monoclinic In5PBi2Sb2 in C2/m
functional: HSE06
enthalpy of formation: 0.0 eV per atom